First-principles data

## SrGaH5 (space group P21)
r2SCAN results
volume of the conventional unit cell: 147.3 Å³
number of formula units Z: 2

## Pb3HfTi2O9 (space group P4mm)
PBEsol results
volume of the conventional unit cell (Z = 1): 195.4 Å³

## PbBr2 (space group P63/m)
r2SCAN results
volume of the unit cell (Z = 6): 594.2 Å³

## Rb2B9C2N7 (space group Amm2)
r2SCAN results
conventional cell volume: 578.0 Å³
number of atoms in the cell: 40

## TiSe (space group Pnma)
PBEsol results
conventional cell volume: 134.8 Å³
number of atoms in the cell: 8

## ordered CsLi2As0.5Sb0.5 (space group Pmm2)
r2SCAN results
cell volume V: 236.0 Å³
number of atoms in the cell: 8

## rutile WO2
r2SCAN results
volume of the unit cell (6 atoms): 66.00 Å³
volume per atom: 11.00 Å³

## CsSnSb (space group R3m)
PET-OMat-S+D3(BJ) (machine-learned potential) results
unit-cell volume (hexagonal axes, Z = 3): 369.1 Å³

## InAl5NAs5 (space group Pmm2)
GFN1-xTB (tight binding) results
volume of the unit cell (Z = 1): 241.8 Å³
volume per atom: 20.15 Å³

## Cs4MgAs2 (space group R-3m)
WC results
unit-cell volume (hexagonal axes): 950.7 Å³
number of atoms in the cell: 21

## CsBaI3 (space group Cmcm)
r2SCAN+rVV10 results
volume of the conventional unit cell (20 atoms): 1012 Å³

## ThCr2Si2-type BaRu2As2 (space group I4/mmm)
PET-MAD-S 1.6 (machine-learned potential) results
unit cell volume (Z = 2): 214.8 Å³

## osbornite (TiN)
PBEsol results
conventional cell volume (Z = 4): 74.31 Å³

## Ge2BiSb3Te8 (space group Cm)
PET-OMat-S (machine-learned potential) results
conventional cell volume (28 atoms): 877.5 Å³

## ZrMgSi (space group P-6m2)
OFR2 results
conventional cell volume: 54.55 Å³
number of atoms in the cell: 3

## PbHg2ZnTe4 (space group P-4m2)
LDA results
unit cell volume: 273.1 Å³
number of atoms in the cell: 8
volume per atom: 34.13 Å³

## Pb2GeS3 (space group P-3m1)
PBEsol results
volume of the conventional unit cell: 139.9 Å³
number of atoms in the cell: 6
volume per atom: 23.31 Å³

## SnCN2 (space group Cm)
r2SCAN+rVV10 results
volume of the conventional unit cell: 146.5 Å³
number of formula units Z: 2

## Cu2SiSe3 (space group Cc)
PBE results
unit cell volume (Z = 4): 511.9 Å³

## BaPdN (space group P42/mmc)
r2SCAN results
cell volume: 125.9 Å³
number of formula units Z: 2

## Ca4SeS5 (space group Cm)
OFR2 results
unit cell volume: 444.0 Å³
number of formula units Z: 2

## Ga2NP (space group Pmc21)
PBEsol results
conventional cell volume: 122.4 Å³
number of formula units Z: 2

## Cu3Sn (space group Pm-3m)
vdW-DF2 results
cell volume V (4 atoms): 65.77 Å³
volume per atom: 16.44 Å³

## Sc3ZrSb2 (space group P-4m2)
r2SCAN results
cell volume V: 139.5 Å³
number of atoms in the cell: 6

## RhAl5 (space group P-62m)
PBEsol results
conventional cell volume (6 atoms): 89.76 Å³
volume per atom: 14.96 Å³

## YbCd2Sb2 (space group P-3m1)
r2SCAN+rVV10 results
volume of the conventional unit cell: 139.2 Å³
number of atoms in the cell: 5

## WMo (space group Cmmm)
PBE results
unit cell volume (4 atoms): 63.79 Å³

## Mg2Ti3 (space group P4/nmm)
r2SCAN results
volume of the conventional unit cell (10 atoms): 190.6 Å³

## Tl3PS3 (space group R3m)
PBEsol results
cell volume (hexagonal axes): 523.2 Å³
number of formula units Z: 3

## NaTl2MnBr5 (space group Cmc21)
r2SCAN+U+rVV10 results
unit cell volume: 1098 Å³
number of formula units Z: 4

## W2SSe3 (space group P3m1)
GFN1-xTB (tight binding) results
unit cell volume: 109.9 Å³
number of formula units Z: 1

## In2SiF6 (space group Fm-3m)
LDA results
cell volume V: 532.9 Å³
number of atoms in the cell: 36